Calculated properties

crystal  symmetry  case  functional  remark  result
Hf₃Ti₂C₂N₃  Imm2  -  r²SCAN  -  electronic DOS in a window of about ±0.4 eV centered on the Fermi energy 0.296 states/eV per atom
CaScSn  P4/nmm  -  r²SCAN  -  interband imaginary permittivity ε″ at 3 eV 10; interband imaginary permittivity ε″ at 5 eV 6.4
HgBeTe₂  Pna2₁  -  r2SCAN+rVV10 shifted to the HSE06 gap  -  static refractive index n(0) 2.96; ion-clamped dielectric constant 8.75; real refractive index (589 nm) 3.49; optical anisotropy Δn in the long-wavelength limit 0.123; optical anisotropy Δn (589 nm) 0.238; photon energy at which the direct absorption coefficient reaches 1 μm⁻¹ 2.04 eV
AuAl  Pnma  Tl_Al center, 6.25% Tl-doped  r²SCAN  -  lattice parameter a 6.414 Å; b 3.458 Å; lattice constant c 6.327 Å; avg. dopant–NN distance (8 neighbors) 2.942 Å; lattice volume change on a per-atom basis 1.641 %
In₃AsS₃  Cm  -  HSE06  -  calculated electronic band gap 1.2 eV
Sc2In2YN5  R3m  -  PBEsol0  without LO-TO splitting  highest optical phonon frequency at Γ 651 cm^-1
NaPaPd6  P4/mmm  -  r²SCAN  -  ΔHf -0.6 eV/atom
HfTi₄Ir  C2/m  -  r²SCAN  -  total magnetic moment per atom 0.0 μB per atom
Li3PTeSe3  Cm  +1.5% biaxial strain in the (100) plane, other dimensions held  PBEsol  -  lowest zone-center optical phonon frequency (negative if imaginary) 37.23 cm^-1; average electronic part of the relative permittivity 6.095; polarization-averaged long-wavelength refractive index 2.469
ordered Hf₂TiSi₀.₅Ge₁.₅  Amm2  +2.4% [100] uniaxial strain  BLYP  -  calculated electronic band gap 0.0 eV
Tl2SnCl6  Fm-3m  +1.5% biaxial strain in the (001) plane, other dimensions held  HSE06@PBE  -  calculated lowest direct bandgap 3.698 eV
Sr₂YAgS₄  P2/m  -  r²SCAN  -  B/G ratio 2.10; longitudinal elastic wave velocity (vl) 4.86 km/s; transverse speed of sound 2.62 km/s; average acoustic velocity 2.93 km/s; characteristic Debye temperature Θ 301 K; minimum lattice thermal conductivity 0.67 W m-1 K-1